Computed values

We ran r²SCAN+SOC on Hf3N (space group R-3c) and found that its unit cell volume (hexagonal axes) is 414.9 Å³ and its number of atoms in the cell is 24.

We ran r²SCAN on CaLa2SnO6 (space group No. 148) and found that its unit cell volume (hexagonal axes, 30 atoms) is 434.4 Å³.

When cubic BAs (space group No. 216) is calculated with GGA-PBEsol, the unit cell volume (Z = 4) is 108.4 Å³ and the volume per atom is 13.55 Å³.

When InBr3 (space group No. 12) is calculated with PET-MAD (a learned potential that was trained on r²SCAN), at its own relaxed structure and not DFT's, the unit cell volume is 522.9 Å³ and the number of formula units Z is 4.